Computed values

Calculations on NaCuMnGeO₄ (space group Pc) with r2SCAN+U yield a unit-cell volume of 208.3 Å³ and a number of atoms in the cell of 16.

Calculations on Cs₃PdClF₄ (space group P2/m) with r2SCAN+rVV10 yield a cell volume of 274.1 Å³, a number of formula units Z of 1 and a volume per atom of 30.45 Å³.